Within r2SCAN+rVV10, amorphous Ge26Si7Te67 (remark: a learned potential made the glass) is found to have an ε$_∞$ of 13.7 and a static relative permittivity of 23.1.